Computed values

## TiSn4Se10 (C2/m), sheet, 2 layers
HISS results
remark: doubtful: this k-mesh is coarse for a metal
surface electron affinity (EA): 5.5 eV

## Ni7Ag (Fm-3m)
HSE06 results
remark: doubtful: the cells may be in different spin or electronic states, so their differences needn't come from the stated change
lowest optical phonon frequency at Γ (imaginary shown as negative): 100.6 1/cm

## Mg3Y2Au4 (P-3m1)
r2SCAN+SOC results
electronic density of states near the Fermi level (within about 0.2 eV): 0.507 states/eV per atom

## Ti5As3 (P63/mcm)
r2SCAN results
closest Ti–As contact distance: 2.55 angstrom
Ti–Ti nearest-neighbor distance: 2.58 angstrom

## α-quartz SiO2 (P3221), zinc incorporated on the silicon sublattice (ZnSi)
HSE06 results
zero-phonon line energy E_ZPL for capture of an electron by the defect with charge -1: 4.54 eV
Franck–Condon relaxation energy on electron trapping by the -1 charge state: 0.85 eV
average phonon energy for electron capture in charge state -1: 108 meV
S (Huang–Rhys, lower bound) for e⁻ capture at q = -1: 7.9
classical energy barrier to non-radiative electron capture by the defect in charge state -1: 3.99 eV
vertical emission energy for radiative electron capture by the -1 state: 3.69 eV

## Ba6Bi2NF (Fm-3m)
r2SCAN+rVV10 results
enthalpy of formation: -1.4 eV per atom

## CaZrFe2Si2C (Cm)
r2SCAN results
DOS at the Fermi level: 0.37 per eV per atom

## BiScSnO5 (Pna21)
r2SCAN+rVV10 results
ρ: 7.34 g cm⁻³
E_hull (compound itself excluded from the hull): 13 meV per atom
cohesive energy of the solid: 5.44 eV per atom

## Y2MgCoO6 (P21/c)
r2SCAN+U results
elastic stiffness C46: 10.3 GPa

## Ba2BiTcO6 (I4/m)
r2SCAN results
cell volume per atom: 15 A^3/atom

## Pt2Sc2O7 (Fd-3m)
B3LYP results
theoretical smallest direct gap: 4.24 eV
theoretical band gap with SOC: 3.68 eV
ρ: 8.04 g cm⁻³
E_hull (compound itself excluded from the hull): -47 meV per atom

## BaP2TeO8 (C2/m)
r2SCAN results
compression modulus: 56 GPa

## Ga27As26N (P1)
r2SCAN results
energy above the convex hull: 28 meV per atom
cohesive energy of the solid: 3.32 eV per atom
ρ: 5.33 g cm⁻³

## AgCrP2Se6 (C2)
r2SCAN+rVV10 results
K/G: 1.90
longitudinal wave velocity: 3.29 km s⁻¹
vt: 1.83 km s⁻¹
average elastic wave velocity vm: 2.03 km s⁻¹
Debye temperature TD: 212 K
lower limit of lattice thermal conductivity: 0.47 W/(m K)

## Sr2VO(AsO4)2 (Cc), (10-1) surface, ending in O over O and O, from the bulk band edges
HSE06 results
E_vac − E_VBM: 7.0 eV

## Sc4Ir3 (R-3m)
r2SCAN results
enthalpy of formation: -1.0 eV per atom

## LaCoNiSi2 (I-4m2)
r2SCAN + spin-orbit coupling results
spin magnetization μ₀M: 0.20 T

## SrCa5O6 (C2/m), mobile holes (h⁺)
r2SCAN + spin-orbit coupling results
Seebeck coefficient S at T = 300 K and doping concentration 1e+18 cm⁻³: 652 μV/K
Seebeck coefficient S at T = 300 K and doping concentration 1e+19 cm⁻³: 454 μV/K
Seebeck coefficient S at T = 300 K and doping concentration 1e+20 cm⁻³: 265 μV/K
Seebeck coefficient S at T = 300 K and doping concentration 1e+21 cm⁻³: 112 μV/K

## Sr3Mg4In2 (C2/m)
r2SCAN results
Fermi-level DOS projected onto Sr 4d orbitals (per eV per Sr atom): 0.62
Fermi-level DOS projected onto In 5s orbitals (per eV per In atom): 0.016
Fermi-level DOS projected onto In 5p orbitals (per eV per In atom): 0.72

## Ra2NbMoO6 (Fm-3m)
r2SCAN+U results
radium electric field gradient (Vzz): -0.014 ×10²¹ V/m²
ηQ(Ra): 0.00
niobium electric field gradient (Vzz): -0.101 ×10²¹ V/m²
ηQ(Nb): 0.00
abs(CQ) for Nb: 0.783 MHz
highest Nb NQR frequency: 0.130 MHz

## Sn3PSe2 (I4/mmm)
r2SCAN+rVV10 results
enthalpy of formation: -0.3 eV per atom

## Sr2ScAlS5 (Cmc21), at 600 K
r2SCAN results
median mean free path Λ of thermal energy carriers: 8.4 nm
median vg (heat carriers): 2.4 km s⁻¹
median τph (heat carriers): 3.4 ps

## La2AuIn7 (P4mm)
r2SCAN results
reflectance at a wavelength of 450 nm: 62 %
reflectance at a wavelength of 550 nm: 62 %
reflectance at a wavelength of 633 nm: 62 %
reflectance at a wavelength of 650 nm: 62 %

## YSc2Se4 (P2/m)
r2SCAN results
real part of the dielectric function at 633 nm: 5.4
imaginary part of the dielectric function at 633 nm: 0.92